Calculated properties

In3Li5O4 [C2/m] by DFT (PBE) => unit-cell volume (24 atoms) 335.5 Å³
AgAl [P4/nmm] by EAM (force field) => unit-cell volume 134.3 Å³, number of atoms in the cell 8